DFT-r2SCAN predicts that ZnMg2TeO6 [R3, #146] (for T = 600 K) has a κ_L ∥ a (within one 100 nm grain) of 2.7 W/m-K, a phonon thermal conductivity in the b direction inside one 100 nm grain of 2.7 W/m-K and a grain-interior phonon thermal conductivity parallel to c at 100 nm grain size of 2.4 W/m-K.
DFT-r2SCAN predicts that Mg14ScY [P4/mmm, #123] has a K_0 of 42 GPa.
TPSS gives Au6Sr2Ge [Fm-3m, #225] a mean density of states in a window of roughly ±0.2 eV centred on E_F of 0.325 states/eV per atom.
r2SCAN and HSE06 gives GdNiSb [F-43m] an elastic constant C11 of 202 GPa, an elastic constant C12 of 42.1 GPa and an elastic constant C44 of 45.4 GPa.
DFT-r2SCAN gives Al3Ca7N2 [Cmmm, #65] a volume-normalized absorption cross section of a small nanosphere in water (400–700 nm) of 15 μm²/μm³ and a volume-normalized absorption cross section of a small nanosphere in water (700–1350 nm) of 9.0 μm²/μm³.
DFT-r2SCAN predicts that InAu2Mg2 [P4/mbm, #127] has a shear modulus of elasticity of 29.4 GPa, a Young's modulus (Y) of 78.4 GPa, a Poisson's ratio (μ) of 0.33, a theoretical density of 9.50 g/cm³, a bulk modulus −V(∂P/∂V) of 76.5 GPa and a universal anisotropy factor A_U of 1.2.
r2SCAN+rVV10 with HSE06 band edges gives the As self-interstitial in CuAu-I ordered GaInAs2 [P-4m2, #115] (growth conditions most conducive to defect formation) a defect formation energy at mid-gap of 2.47 eV.
r2SCAN+rVV10 predicts that P3221 SiO2(10-10) on C2/c Nb2O5(100) has a shortest nearest-neighbor distance across the interface of 1.63 Å.
r2SCAN+rVV10 gives Sr5Ge2P6 [Pbam] an occupation n_4s per Ge atom of 1.3, a barycentre of the filled part of the Ge 4s band referenced to the valence band edge E_v of -9.60 eV, an occupation n_4p per Ge atom of 2.5, an occupation n_3p per P atom of 4.4 and a barycentre of the filled part of the P 3p band referenced to the valence band edge E_v of -2.00 eV.
DFT-r2SCAN predicts that YMgInGa [Pmmm] has an unscreened Drude ħω_p of 5.31 eV, a minimum unscreened ħω_p over polarizations of 5.22 eV, a lowest plasmon energy of 12.98 eV, a Q_LSP (−ε′/ε″) at 633 nm of 0.35, a solar absorptance α_s (opaque) of 36 % and a T_vis of a 10 nm film of 16 %.
DFT-r2SCAN predicts that O on C's site next to a vacancy of C in 4H-SiC [P63mc] has a transition level (4+/2+) above E_v of -0.12 eV, a double donor level (2+/1+) above E_v of 0.86 eV, a donor level (1+/0) above E_v of 1.31 eV and an acceptor level (0/1-) above E_v of 2.54 eV.
DFT-r2SCAN gives Zn2Na2O3 [P2_1/c, #14] a Zn–O nearest-neighbor distance of 1.94 Å and a Na–O nearest-neighbor distance of 2.32 Å.
DFT-r2SCAN gives La-site Al adjacent to H at an interstitial site in hexagonal lanthanum oxide [P-3m1, #164] a metastable donor level (1+/0) above E_v of 3.90 eV and a metastable acceptor level (0/1-) above E_v of 1.75 eV.
DFT-HSE06 gives ScNp3U2P6 [C2/m, #12] a calculated VBM–CBM gap of 0.00 eV.
DFT-r2SCAN gives SnV6Ge [Amm2, #38] a ΔE_f of -0.19 eV per atom.
DFT-r2SCAN gives In6P3AsSb2 [P3m1] (-1.5% uniaxial strain along [1-100]) a ⟨ε_⊥⟩ of 0.436 %.